DFT results

Within PBEsol+D3(BJ), cubic Cs2AgBiF6 in Fm-3m, cubic is found to have a conventional cell volume of 785.6 Å³ and a number of formula units Z of 4.
triclinic AlTeF in P-1, triclinic was studied in r2SCAN+D3(BJ), where its volume of the conventional unit cell (Z = 2) equals 136.5 Å³ and its volume per atom equals 22.75 Å³.
orthorhombic Er3Os in Pnma, orthorhombic was studied in r²SCAN, where its unit-cell volume equals 406.1 Å³ and its number of atoms in the cell equals 16.
Within r²SCAN, CaAlTcO6 in F-43m is found to have a volume of the unit cell (36 atoms) of 412.6 Å³ and a volume per atom of 11.46 Å³.